Calculations on Hg3GeO4 [P1] (+1.5% biaxial strain in the (100) plane) with HSE06+BSE yield a refractive index at 589 nm including excitonic effects of 2.730.
Calculations on Ba<sub>2</sub>BiNbO<sub>6</sub> [R-3, rhombohedral] (+1% (0001) biaxial strain) with HSE06+BSE yield a refractive index at 589 nm including excitonic effects of 2.574.
Calculations on GeIn<sub>2</sub>MgO<sub>6</sub> [R-3, rhombohedral] (with the lattice vectors of MgLa<sub>2</sub>GeO<sub>6</sub>) with HSE06+BSE yield a refractive index at 589 nm including excitonic effects of 2.199.
Calculations on ordered Ga<sub>0.5</sub>Al<sub>0.5</sub>N [P4/nmm, tetragonal] (sheared by +1.5% between the [110] and [001] axes) with HSE06+BSE yield a refractive index at 589 nm including excitonic effects of 2.482.